Calculated properties

Q: What does r²SCAN+rVV10 give for Cs2Rb2ZnBi2 (R-3m)?
A: The number of electrons in occupied 6s states per Bi atom is 1.8, the mean energy of the filled bismuth 6s states measured from the valence band edge is -9.71 eV, the number of electrons in occupied 6p states per Bi atom is 4.6 and the mean energy of the filled bismuth 6p states measured from the valence band edge is -0.77 eV.

Task: estimate the r²SCAN+rVV10 result for CaFe2P2 (No. 139) (spin-paired calculation).
Answer: crystallographic density D_x 5.01 g/cm3 and DOS at the Fermi level 0.343 per eV per atom

Q: What does r²SCAN+rVV10 with HSE06 band edges give for the P-3m1 CaMg2Sb2 (10-11)/R-3c Al2O3 (0001) interface, lattice match 2?
A: The valence band lineup (CaMg2Sb2 measured from Al2O3) is 4.06 eV and the conduction band lineup (CaMg2Sb2 measured from Al2O3) is -2.96 eV.

Task: estimate the r²SCAN+rVV10 with HSE06 band edges result for substitutional Cl on the S site in AuPS4 (No. 2) (atomic position 2i: 0.33, 0.97, 0.83).
Answer: (+1/0) charge transition level above the VBM 0.58 eV, (+1/0) charge transition level below the CBM 1.29 eV, (0/-1) charge transition level above the VBM 1.44 eV and (0/-1) charge transition level below the CBM 0.43 eV